| compound | space group | case | method | remark | result |
|---|---|---|---|---|---|
| Sr10V6O25 | P-6, #174 | - | r2SCAN+rVV10 | - | magnetization M 0.0 μ_B/atom |
| LaTaO4 | Cmc21 | +2% uniaxial strain along [010] | rev-vdW-DF2 | - | theoretical band gap E_g 3.4 eV |
| Pt3In7 | Im-3m | - | PBEsol+SOC | - | critical temperature T_c (Coulomb pseudopotential μ* = 0.10) 0.00 K; critical temperature T_c (Coulomb pseudopotential μ* = 0.16) 0.00 K |
| ZnBeSi2N4 | I-4 | - | DFT (r2SCAN) | - | ρ 4.18 g cm⁻³; energy relative to the most stable decomposition products 51 meV atom⁻¹; atomization energy per atom 5.35 eV/atom |
| NaLiY2Te4 | P2/m, #10 | - | r2SCAN+rVV10 | - | ΔE(VB1–VB2) 0.00 eV |
| Ca4P2O | I4/mmm, #139 | - | DFT (r2SCAN) | - | r.m.s. amplitude of thermal vibration of Ca along the c-axis at T = 298 K 0.103 angstrom; rms vibrational amplitude of calcium in a direction perpendicular to c at 298 K 0.111 angstrom; r.m.s. amplitude of thermal vibration of P along the c-axis at T = 298 K 0.079 angstrom; rms vibrational amplitude of phosphorus in a direction perpendicular to c at 298 K 0.099 angstrom; r.m.s. amplitude of thermal vibration of O along the c-axis at T = 298 K 0.160 angstrom; rms vibrational amplitude of oxygen in a direction perpendicular to c at 298 K 0.070 angstrom |
| EuSi6 | Cmcm | - | DFT (r2SCAN) | - | magnetization M 1.0 μ_B/atom |
| RaV12S16 | Cm, #8 | - | DFT (r2SCAN) | - | magnetization M 0.0 μ_B/atom |
| NiPt6Al | Fmmm | - | DFT (r2SCAN) | - | N_3d(E_F) of Ni in states/(eV·Ni atom) 1.06; N_5d(E_F) of Pt in states/(eV·Pt atom) 0.76; N_3p(E_F) of Al in states/(eV·Al atom) 0.14 |
| Pt2FeAl | I4/mmm, #139 | - | DFT (r2SCAN) | - | N(E_F) including spin-orbit coupling 0.35 per eV per atom; cohesive energy with SOC 5.29 eV/atom |
| HfTiGe | P4/nmm, #129 | - | DFT (LDA) | doubtful: it includes the strain energy of another functional's geometry | formation energy per atom -0.7 eV/atom |
| GdSb2 | Cmce | 155Gd Mössbauer spectrum | r2SCAN+rVV10 | - | Gd Mössbauer isomer shift with respect to a source in SmPd3 0.61 mm/s; gadolinium nuclear quadrupole coupling e²Qq 1.97 mm/s; main component V_zz of the EFG tensor at Gd 4.48 ×10²¹ V/m²; electric field gradient asymmetry η at the gadolinium nucleus 0.59 |
| Ta2GaC(0001) [P63/mmc] grown on AlGaN2(100) [Pmc21] [wurtzite (11-20)] | - | - | r2SCAN+rVV10 | this method failed a lab check: work of separation | W_sep 3.20 J/m² |
| Li2AuBr | Fm-3m, #225 | - | DFT (r2SCAN) | - | lowest zone-center optical phonon frequency (negative if imaginary) 18.23 cm^-1 |
| Mg4CdZnS6 | P2/m, #10 | at 4 GPa | TASK | - | average electron effective mass 0.37 m0 |
| SrYO(BO3) | Pnma, #62 | at T = 600 K | DFT (r2SCAN) | - | phonon frequency below which 50% of the heat is carried 65 cm^-1; phonon frequency below which 90% of the heat is carried 259 cm^-1 |